DFT results

hexagonal La2CdCuSi2 (P-6m2)
functional: r2SCAN+D4
cell volume: 138.8 Å³
number of formula units Z: 1

monoclinic B2SO6 (P21/c)
functional: r2SCAN+rVV10
cell volume: 417.6 Å³
number of atoms in the cell: 36
volume per atom: 11.60 Å³

tetragonal LaCo2GeSi (I4mm)
functional: r2SCAN+rVV10
cell volume (Z = 2): 163.2 Å³
volume per atom: 16.32 Å³

Sr3Ga2P4 (C2/c)
functional: r2SCAN+rVV10
cell volume (36 atoms): 887.4 Å³

CdBiO3 (R3)
functional: DFT (LDA)
cell volume (hexagonal axes): 424.9 Å³
number of formula units Z: 6
volume per atom: 14.16 Å³

Y2CdSeS3 (R-3m)
functional: r2SCAN+D4
cell volume (hexagonal axes): 1090 Å³
number of atoms in the cell: 42

monoclinic YInAlN3 (Cm)
functional: DFT-PBE
cell volume: 351.5 Å³
number of atoms in the cell: 24

Mg5Ga3 (I4/mcm)
functional: DFT-r2SCAN
cell volume: 629.4 Å³
number of formula units Z: 4

monoclinic Ba2Au2Ag2SnGe3 (C2)
functional: HISS+SOC
cell volume: 471.2 Å³
number of formula units Z: 2

trigonal Ba3HfTi2O9 (P-3m1)
functional: r2SCAN+rVV10
cell volume (Z = 1): 198.0 Å³

orthorhombic MnPt3Cu (Cmcm)
functional: SevenNet-0 (machine-learned potential)
remark: not the ground state
cell volume (20 atoms): 291.3 Å³

monoclinic TiMn3RuP4 (P21/m)
functional: r2SCAN+rVV10
cell volume (18 atoms): 253.1 Å³

orthorhombic TaNbC2 (Pmm2)
functional: DFT-PBEsol
cell volume (4 atoms): 45.37 Å³

SiGa (F-43m)
functional: PET-OMAD-S (machine-learned potential)
cell volume (Z = 4): 173.4 Å³

rhombohedral Ru3Co3Ni (R3m)
functional: MACE-MPA-0 (machine-learned potential)
cell volume (hexagonal axes): 262.6 Å³
number of atoms in the cell: 21

tetragonal Cs2GeBrF5 (I4mm)
functional: r2SCAN+rVV10
cell volume (18 atoms): 381.6 Å³

CoNi3B2 (C2)
functional: MACE-MPA-0 (machine-learned potential)
cell volume: 210.6 Å³
number of formula units Z: 4

orthorhombic titanium monoselenide (Pnma)
functional: DFT-PBEsol
cell volume: 134.6 Å³
number of atoms in the cell: 8

Ti2MoAl2 (Amm2)
functional: r2SCAN+rVV10
cell volume: 158.1 Å³
number of formula units Z: 2

orthorhombic Zn3S2Se (C222)
functional: PBE+D4
cell volume (12 atoms): 222.4 Å³
volume per atom: 18.53 Å³

rhombohedral Rh(NO2)3 (R3)
functional: DFT-r2SCAN
cell volume (hexagonal axes): 347.4 Å³
number of atoms in the cell: 30

monoclinic Na2PS3 (C2/m)
functional: DFT-PBEsol
cell volume: 539.8 Å³
number of atoms in the cell: 24

trigonal NiCuSn2 (P-3m1)
functional: HISS
cell volume: 70.22 Å³
number of formula units Z: 1

CsLiHfF6 (P312)
functional: DFT (LDA)
cell volume (Z = 1): 152.8 Å³

HgZnSSe (P63mc)
functional: DFT-PBEsol
cell volume (8 atoms): 190.9 Å³

C3H6O (P21/c)
functional: r2SCAN+rVV10
cell volume: 322.2 Å³
number of formula units Z: 4

TaIrNiAl (P4mm)
functional: SevenNet-0 (machine-learned potential)
remark: doubtful: it relaxed to a cell whose proportions differ from the given one's by over 8%
cell volume: 56.38 Å³
number of atoms in the cell: 4

orthorhombic VNi2Zn (Cmmm)
functional: MS-PBEl
cell volume: 92.98 Å³
number of atoms in the cell: 8

monoclinic H2PbCr2As2O10 (C2/m)
functional: PET-OMat-S (machine-learned potential)
cell volume: 406.9 Å³
number of formula units Z: 2

MoVC (P21/m)
functional: GAM
cell volume: 69.01 Å³
number of atoms in the cell: 6

monoclinic InAl5 (C2/m)
functional: DFT-PBE
cell volume: 220.2 Å³
number of formula units Z: 2

Rb2KHg3Bi2 (R-3m)
functional: DFT-r2SCAN
cell volume (hexagonal axes, 24 atoms): 877.7 Å³